r2SCAN+U+rVV10 run on MnBr2 (Pna2_1) finished: highest magnetic moment on any atom = 4.41 μ_B, magnetic polarization J = 0.00 T, energy by which FM order is favored over the best competing order = -37.1 meV per magnetic atom; vs expt.: MnBr2 (CdI2 type, P-3m1): ordered moment 5 μB (for Mn)
r²SCAN run on Ni2ThH4 (P6/mmm) finished: ρ_calc = 8.82 g/cm3, decomposition energy ΔE_d (compound minus competing phases) = 217 meV per atom, E_coh = 3.73 eV/atom, total DOS at the Fermi energy = 0.72 per eV per atom
PBEsol+U run on Li4Co3OF8 (Cm), neutral Co vacancy (site 1 of 3), 48-atom cell finished: total magnetization of the cell = 26 μ_B, largest local magnetic moment (spin contribution) = 2.949 μ_B
r2SCAN+rVV10 run on Au2AgCsS2 (C2/m) finished: ρ_calc = 6.92 g/cm3, decomposition energy ΔE_d (compound minus competing phases) = -10 meV per atom, E_coh = 3.48 eV/atom
PET-OMAD-S (machine-learned potential) run on zircon-type LaPO4 finished: single-crystal elastic constant C11 = 129.0 GPa, single-crystal elastic constant C12 = 49.62 GPa, single-crystal elastic constant C13 = 64.80 GPa, single-crystal elastic constant C33 = 242.8 GPa, single-crystal elastic constant C44 = -0.19 GPa
r²SCAN run on SbAsTe3 (P-3m1), temperature: 300, doping: 18 finished: m_c* (electrons, n = 10¹⁸ cm⁻³, T = 300 K) = 0.14 m₀, N_v*K* at room temperature and an electron density of 10¹⁸/cm³ = 16.5, (S²σ)_max for electron doping along the highest-PF axis (CRTA, τ = 10 fs, T = 300 K) = 40.8 μW/(cm K²), conductivity effective mass m_c* at a hole concentration of 10¹⁸ cm⁻³ and 300 K = 0.37 m₀, complexity factor N_v*K* at room temperature for hole doping of 10¹⁸ cm⁻³ = 3.3, (S²σ)_max for hole doping along the highest-PF axis (CRTA, τ = 10 fs, T = 300 K) = 12.3 μW/(cm K²)
a learned potential, harmonic, on a structure that the potential relaxed and DFT didn't run on Bi3PbF2 (P-3m1) finished: wavenumber of the lowest-lying q = 0 optical phonon computed with an ML potential (negative for an unstable mode) = 13 cm^-1, MLIP highest zone-center phonon frequency without the non-analytical correction = 339 cm^-1, lowest phonon frequency at cell-doubling wavevectors from a machine-learning potential (negative if imaginary) = 7 cm^-1, most negative phonon frequency (MLIP, 0 if no imaginary modes) = 0 cm^-1, phonon ω_max (MLIP) = 377 cm^-1, first moment of the normalised phonon DOS from a machine-learned potential = 110 cm^-1
GFN1-xTB (tight binding) run on MoW2TaSe8 (Pmm2) finished: lowest Γ-point phonon frequency excluding acoustic modes (imaginary reported as negative) = 19.14 cm^-1
r²SCAN run on WTlF7 (P3) finished: magnetic moment per atom = 0.0 μB/atom
r²SCAN run on NiMoWNb (F-43m) (remark: doubtful) finished: room-temperature resistivity = 61 uOhm cm
PBEsol run on YS (Fm-3m), lattice fixed to that of YSe finished: Debye temperature (elastic) = 316.9 K; vs expt.: unstrained YS (Fm-3m): Debye temperature 370 K (from elastic constants, calculated from measured sound velocities, sound velocity)
PBE run on T2-phase Ta5GeB2 finished: volume = 14 Å³/atom
PBEsol+D3(BJ) run on CaMg2Sb2 (P-3m1) finished: harmonic mean of the directional hole effective masses = 0.212 m₀
r2SCAN+U run on Ba2CrOsO6 (P-6m2) finished: ρ_calc = 7.53 g/cm3, decomposition energy ΔE_d (compound minus competing phases) = 19 meV per atom
r²SCAN run on IrGdKH6 (F-43m) (remark: the magnetic order is undecided) finished: highest magnetic moment on any atom = 6.89 μ_B, magnetic polarization J = 0.00 T, abs((N_↑ − N_↓)/(N_↑ + N_↓)) at E_F = 0.0 %, energy by which FM order is favored over the best competing order = -2 meV per magnetic atom
r2SCAN+U run on Li3CoMnO5 (C2/m) finished: volume = 8 Å³/atom